DFT results

Al<sub>3</sub>Co<sub>4</sub>Ti in P4/mmm, +1.2% biaxial strain in the (110) plane
functional: PET-OMat-S (machine-learned potential)
strain energy per atom: 3.278 meV atom⁻¹
⟨σ<sub>∥</sub>⟩ (tension positive): 3.544 GPa

akimotoite (MgSiO3) in R-3, +2.25% shear strain between [11-20] and [0001]
functional: DFT-PBEsol
strain energy per atom: 1.415 meV atom⁻¹
shear stress τ: 2.283 GPa

Ir7Pt in Fmm2, +3% uniaxial strain along [001], other dimensions held
functional: GFN1-xTB (tight binding)
strain energy per atom: 13.27 meV atom⁻¹
tension-positive uniaxial stress: 7.805 GPa

Ge<sub>3</sub>SeTe<sub>2</sub> in Pmmn, -2.4% uniaxial strain along [100]
functional: DFT-r2SCAN
strain energy per atom: 4.203 meV atom⁻¹
tension-positive uniaxial stress: -2.076 GPa